| Compound | Symmetry | Case | Theory | Calculated band gap [eV] |
|---|---|---|---|---|
| TaAu4 | C2/m, #12 | cell parameters taken from VAu4 | HISS | 0.0 |